First-principles data

## V5Mo4Re (P4/mmm, no. 123)
r²SCAN results
450 nm reflectance: 54 %
550 nm reflectance: 58 %
633 nm reflectance: 59 %
650 nm reflectance: 60 %